Simulation summary

Mn-Fe-Pt-Pd compound Mn$_{2}$Fe$_{3}$Pt$_{2}$Pd (Pmm2) by r2SCAN meta-GGA (remark: not the ground state; doubtful: it relaxed to a cell whose proportions differ from the given one's by over 8%) => frequency of the lowest Γ-point optical mode (negative values denote imaginary frequencies) 102.6 cm⁻¹
K2AcLaS4 (P2/m) by r2SCAN meta-GGA => frequency of the lowest Γ-point optical mode (negative values denote imaginary frequencies) 60.45 cm⁻¹, one-third of the trace of the high-frequency dielectric tensor 4.214, polarization-averaged long-wavelength refractive index 2.053
HfLiNO (P$\bar{6}$m2) by PET-MAD-S 1.6 (machine-learned potential) => frequency of the lowest Γ-point optical mode (negative values denote imaginary frequencies) 264.6 cm⁻¹, Tr(κ$_{L}$)/3 at 300 K 36.97 W/m·K, lattice thermal conductivity κ$_{⊥}$ (normal to c) at 300 K 29.64 W/m·K, κ$_{L}$,c(300 K) 51.62 W/m·K, isotopically pure lattice thermal conductivity κ$_{pure}$ at 300 K, averaged over x, y and z 37.33 W/m·K
tungsten zinc selenide W$_{2}$ZnSe$_{4}$ (Fd$\bar{3}$m) by r2SCAN meta-GGA => frequency of the lowest Γ-point optical mode (negative values denote imaginary frequencies) -279.3 cm⁻¹
1T-palladium disulfide, in the unit cell of PdSe$_{2}$ by rVV10 => frequency of the lowest Γ-point optical mode (negative values denote imaginary frequencies) 204.8 cm⁻¹
Li2O (Fm-3m), +1% uniaxial strain along [001] by DFT (PBEsol) => frequency of the lowest Γ-point optical mode (negative values denote imaginary frequencies) 444.1 cm⁻¹, Tr(κ$_{L}$)/3 at 300 K 19.51 W/m·K, lattice thermal conductivity κ$_{⊥}$ (normal to c) at 300 K 19.38 W/m·K, κ$_{L}$,c(300 K) 19.75 W/m·K, isotopically pure lattice thermal conductivity κ$_{pure}$ at 300 K, averaged over x, y and z 20.11 W/m·K
beta-tungsten monoboride (Cmcm), +1% uniaxial deformation along [001] by PET-MAD-S 1.6 (machine-learned potential) => frequency of the lowest Γ-point optical mode (negative values denote imaginary frequencies) 143.6 cm⁻¹
antiperovskite Ca$_{3}$OSn by r2SCAN meta-GGA (remark: doubtful) => frequency of the lowest Γ-point optical mode (negative values denote imaginary frequencies) 102.6 cm⁻¹
Ga$_{2}$Se$_{2}$Te (I4$_{1}$md), under biaxial strain of -4.5% in the (110) plane, other dimensions fixed by r2SCAN meta-GGA => frequency of the lowest Γ-point optical mode (negative values denote imaginary frequencies) 49.51 cm⁻¹
TiTa4Mo (C2/m), -0.75% uniaxial strain along [100] by DFT (PBEsol) => frequency of the lowest Γ-point optical mode (negative values denote imaginary frequencies) 103.4 cm⁻¹
yttrium iron gallium carbide YFe$_{2}$Ga$_{2}$C (P4/mmm) by HSE06 hybrid DFT => frequency of the lowest Γ-point optical mode (negative values denote imaginary frequencies) 132.0 cm⁻¹
MgGa$_{2}$Se$_{4}$ (magnesium gallium selenide) (P$\bar{4}$2m) by HSE06 hybrid DFT => frequency of the lowest Γ-point optical mode (negative values denote imaginary frequencies) 82.03 cm⁻¹